Crystal, Space group, System, Functional, Remark, Result
Mo-Mg-Zn compound MoMgZn2, "P4/mmm, no. 123", -, LDA, -, density of states within about 0.2 eV of the Fermi level 0.486 states/eV per atom; mean Fermi velocity 5.659 10⁵ m/s
titanium vanadium molybdenum nitride (Ti2VMoN2), "Imm2, no. 44", "-3% uniaxial strain along [001], other dimensions held", HSE06, -, "density of states within about 0.2 eV of the Fermi level 0.407 states/eV per atom; energy relative to the unstrained cell 9.471 meV/atom; uniaxial stress, positive in tension -9.172 GPa"
CoNiInSb, Pmma, +3% biaxial strain in the (100) plane, PBEsol, -, "density of states within about 0.2 eV of the Fermi level 0.671 states/eV per atom; spin polarisation near the Fermi level -27.91 %; largest spin moment on one atom 0.865 μB; energy relative to the unstrained cell 14.82 meV/atom; mean in-plane stress, positive in tension 4.891 GPa"
HfTaSeTe3, "Pm, no. 6", -2% biaxial strain in the (001) plane, r2SCAN+rVV10, -, "density of states within about 0.2 eV of the Fermi level 0.433 states/eV per atom; energy relative to the unstrained cell 8.168 meV/atom; mean in-plane stress, positive in tension -2.494 GPa"
Cd-Pd-Ni-In compound CdPdNiIn, "F-43m, no. 216", on the lattice of MgPdNiIn, BLYP, -, density of states within about 0.2 eV of the Fermi level 0.483 states/eV per atom; mean Fermi velocity 7.655 10⁵ m/s; largest spin moment on one atom 0.000 μB
TiZr2Se3Te3, "P3m1, no. 156", -, LDA, -, density of states within about 0.2 eV of the Fermi level 0.377 states/eV per atom
TaNb2V2Mo, Cmmm, -, PBEsol+SOC, -, density of states within about 0.2 eV of the Fermi level 1.360 states/eV per atom
FeCo6Ni2, Immm, "(001) surface, 10.5 Å film", r2SCAN, -, density of states within about 0.2 eV of the Fermi level 0.868 states/eV per atom; spin polarisation near the Fermi level -69.88 %; largest spin moment on one atom 2.922 μB
Ta-Al compound TaAl, "P2_13, no. 198", on the lattice of TaSn, LDA, -, density of states within about 0.2 eV of the Fermi level 0.953 states/eV per atom
Y2ScIrIn3Sn2, Amm2, -, r2SCAN, -, density of states within about 0.2 eV of the Fermi level 0.273 states/eV per atom
Fe3Cu3Sb2As, P-6, -, r2SCAN, not the ground state, density of states within about 0.2 eV of the Fermi level 0.424 states/eV per atom; spin polarisation near the Fermi level -9.39 %; largest spin moment on one atom 3.019 μB
Ti-W-Co-Cu compound TiWCoCu, "Pmmm, no. 47", -, HSE06, -, density of states within about 0.2 eV of the Fermi level 0.623 states/eV per atom; mean Fermi velocity 4.672 10⁵ m/s; shear modulus (Hill average) 74.32 GPa; Young's modulus (Hill average) 199.8 GPa; Poisson's ratio (Hill average) 0.344; longitudinal speed of sound in a polycrystal 5.286 km/s
ytterbium indium antimonide (YbIn2Sb2), "P-3m1, no. 164", on the lattice of YbCd2Sb2, LDA (VWN), -, density of states within about 0.2 eV of the Fermi level 0.621 states/eV per atom
Co-Cu-Al compound CoCu3Al6, "P3m1, no. 156", "-1.5% uniaxial strain along [1-100], other dimensions held", r2SCAN, -, "density of states within about 0.2 eV of the Fermi level 0.173 states/eV per atom; energy relative to the unstrained cell 2.581 meV/atom; uniaxial stress, positive in tension -3.839 GPa"
Co-Ni compound CoNi7, "Fm-3m, no. 225", -1.5% biaxial strain in the (001) plane, PBEsol, -, "density of states within about 0.2 eV of the Fermi level 1.546 states/eV per atom; spin polarisation near the Fermi level -80.11 %; largest spin moment on one atom 1.670 μB; energy relative to the unstrained cell 4.783 meV/atom; mean in-plane stress, positive in tension -4.965 GPa"
CuGeP2, -, "film with its surfaces parallel to the (110) planes, about 8 Å thick (on the ordered crystal's own axes), with Sb for the outermost P", r2SCAN, -, density of states within about 0.2 eV of the Fermi level 0.258 states/eV per atom